First-principles data

compound; space group; functional; L* (CIELAB colour); CIELAB red-green coordinate a*; yellowness (b*); C*
Sn3Se2S; Immm; r2SCAN+rVV10; 82; 0.00; -5; 5
Nb4TaTi; C2/m; r2SCAN meta-GGA; 77; 4; -2; 4
Ga2ZnIrSc4; R-3m; r2SCAN meta-GGA; 75; -1; 2; 2
Y6RhGa2; P-62m; r2SCAN meta-GGA; 73; 1; 1; 2